| Crystal | Symmetry | Theory | Result |
|---|---|---|---|
| TiGeSe$_{4}$O$_{12}$ | P$\bar{1}$ | PBEsol | unit cell volume 268.8 Å³; number of formula units Z 1 |
| KLiZnTe2 | I-4m2 | SOGGA | cell volume 272.3 Å³; number of formula units Z 2 |
| perovskite NaCoF$_{3}$ | - | HSE06 | conventional cell volume 238.0 Å³; number of formula units Z 4 |
| Ra$_{3}$Ac$_{2}$O$_{6}$ | P$\bar{3}$m1 | r2SCAN | unit cell volume 233.4 Å³; number of formula units Z 1; volume per atom 21.22 Å³ |